First-principles data

When tetragonal Li₂CuAuO₄ [P4₂/mnm] is calculated with r²SCAN, the cell volume V is 170.7 Å³ and the number of atoms in the cell is 16.
We ran PET-OMAD-S (machine-learned potential) on HgTe [F-43m] and found that its volume of the unit cell is 277.3 Å³ and its number of formula units Z is 4.
We ran PBE on monoclinic zinc silicon nitride [P2₁/c] and found that its volume of the unit cell is 178.4 Å³ and its number of atoms in the cell is 16.
We ran PBE+D3 on Ag3AsO3 [R3c] and found that its conventional cell volume (hexagonal axes, Z = 6) is 608.9 Å³.
We ran r²SCAN on orthorhombic barium monoxide [Cmcm] and found that its cell volume V (16 atoms) is 365.4 Å³.
We ran PET-OMAD-S (machine-learned potential) on orthorhombic tantalum(V) oxide [Cmmm] and found that its cell volume V (Z = 2) is 192.9 Å³.
When Nb [Im-3m] is calculated with PBE, the cell volume V is 36.40 Å³, the number of atoms in the cell is 2 and the volume per atom is 18.20 Å³.
We ran r²SCAN on orthorhombic Y₂InSn₃ [Cmmm] and found that its cell volume V is 310.6 Å³, its number of atoms in the cell is 12 and its volume per atom is 25.88 Å³.